Crystal & Symmetry & expt. & Method & Result \\
\hline
cubic diberyllium carbide (Be$_{2}$C) & Fm$\bar{3}$m, cubic & Young's modulus 313.81 GPa (293 K) & r²SCAN+rVV10 & modulus of elasticity in shear 244 GPa; elastic modulus 526 GPa \\
TiNbS4 & P-3m1 & - & r²SCAN+rVV10 & modulus of elasticity in shear 32 GPa; elastic modulus 77 GPa \\
monoclinic GaPd$_{8}$Si$_{2}$ & C2/m, monoclinic & - & DFT (r2SCAN) & modulus of elasticity in shear 40.2 GPa; elastic modulus 112 GPa; lateral contraction ratio ν 0.39; mass density 10.1 g/cm^3; hydrostatic bulk modulus 163 GPa; A$_{U}$ 1.3 \\
rhombohedral Nb$_{3}$HfO$_{6}$ & R$\bar{3}$, rhombohedral & - & DFT (r2SCAN) & modulus of elasticity in shear 69 GPa; elastic modulus 181 GPa \\